r²SCAN run on Ir1 Ti1 (Cmcm) finished: density = 13.04 g/cm³, energy above competing phases = 9 meV/atom, cohesive energy = 6.85 eV/atom, states at Fermi level = 0.27 per eV per atom
r²SCAN run on melt-quenched amorphous Ni0.76Mo0.14N0.1 (remark: a learned potential made the glass) finished: density = 8.922 g/cm³, mean coordination = 11.427, mean bond length = 2.485 Å, formation energy = 0.101 eV/atom
HSE06 run on In3YSb2S6 (Cm) finished: density = 4.423 g/cm³, mean distance to the nearest neighbour = 2.715 Å, lattice constant a = 6.831 Å, lattice constant b = 11.84 Å, lattice constant c = 8.388 Å, β of the conventional cell = 105.7 °
r2SCAN+rVV10 run on Sr3Ga4O9 (P-1) finished: density = 4.77 g/cm³, energy above competing phases = -3 meV/atom, cohesive energy = 5.31 eV/atom
r²SCAN run on ordered Ta0.25Nb0.75Mo (Pmmm) finished: density = 10.51 g/cm³, mean distance to the nearest neighbour = 2.784 Å, lattice constant a = 3.220 Å, lattice constant b = 4.547 Å, lattice constant c = 9.106 Å, mean distance from the Nb site to its first shell of neighbours = 2.930 Å
r²SCAN run on amorphous Co67B12Fe11Y10 (remark: a learned potential made the glass) finished: density = 7.61 g/cm³
r²SCAN run on Ge3 O14 Ti1 Y4 (R-3m) finished: density = 5.68 g/cm³, energy above competing phases = 2 meV/atom, cohesive energy = 6.35 eV/atom
r2SCAN+rVV10 run on As24 K1 Sc28 Te8 (P-3m1) finished: density = 4.74 g/cm³, energy above competing phases = 38 meV/atom, cohesive energy = 4.99 eV/atom, states at Fermi level = 0.19 per eV per atom
r²SCAN run on Pd3Cu (Pm-3m) finished: density = 11.24 g/cm³, energy above competing phases = 1 meV/atom, cohesive energy = 4.10 eV/atom, states at Fermi level = 1.08 per eV per atom
r²SCAN run on Rb2Si2O5 (rubidium disilicate) (P-43m) finished: density = 3.11 g/cm³, energy above competing phases = 72 meV/atom, cohesive energy = 5.44 eV/atom; vs measured: Rb2Si2O5 (amorphous): density = 3.275 g/cm³
r²SCAN run on Sr2NiSi (P21/m) finished: density = 4.03 g/cm³, energy above competing phases = 90 meV/atom, cohesive energy = 3.57 eV/atom, states at Fermi level = 0.33 per eV per atom
r²SCAN run on Mn5 Nb2 Ti3 (Cmcm) finished: density = 6.71 g/cm³, cohesive energy = 4.39 eV/atom, states at Fermi level = 0.72 per eV per atom
PBEsol run on Ag2 Se3 Si1 (Cc), external pressure of 6 GPa finished: density = 6.586 g/cm³, mean distance to the nearest neighbour = 2.343 Å, shortest distance from Se to its first shell of neighbours = 2.218 Å, longest distance from Se to its first shell of neighbours = 3.325 Å, change in volume = -15.31 %
r²SCAN run on Cr1 O4 Pt1 (Cmmm) finished: density = 8.46 g/cm³, energy above competing phases = 6 meV/atom, cohesive energy = 4.82 eV/atom
r²SCAN run on ZnV3O8 (Iba2) finished: density = 3.90 g/cm³, energy above competing phases = 5 meV/atom, cohesive energy = 5.59 eV/atom
r²SCAN run on K1 Mo1 Pb12 S14 (R-3) finished: density = 6.91 g/cm³, energy above competing phases = 41 meV/atom, cohesive energy = 3.59 eV/atom
r2SCAN+U run on Li2MgTiO4 (C2/m) finished: density = 3.44 g/cm³
r²SCAN run on Mo2 Nb1 Ta1 W8 (P-1) finished: density = 16.60 g/cm³, mean distance to the nearest neighbour = 2.745 Å, lattice constant a = 5.280 Å, lattice constant b = 5.283 Å, lattice constant c = 7.117 Å, mean distance from Nb to its 8 nearest neighbours = 2.765 Å
PBEsol run on C3 Nb2 Ti2 (R-3m) finished: density = 6.51 g/cm³, energy above competing phases = 7 meV/atom, states at Fermi level = 0.24 per eV per atom
r²SCAN run on Fe6 Ga1 Mn1 (P-6m2) finished: density = 7.87 g/cm³
r²SCAN run on Ba2TiSiP4 (C2) finished: density = 3.67 g/cm³, energy above competing phases = 86 meV/atom, cohesive energy = 4.38 eV/atom
r²SCAN run on Al1 Ga3 Ge4 Li4 (P63mc) finished: density = 4.47 g/cm³, energy above competing phases = 21 meV/atom, cohesive energy = 3.14 eV/atom, states at Fermi level = 0.01 per eV per atom
r²SCAN run on ScVSb (Pnma) finished: density = 5.93 g/cm³
r2SCAN+rVV10 run on amorphous As40Se43Te17 (remark: a learned potential made the glass) finished: density = 4.69 g/cm³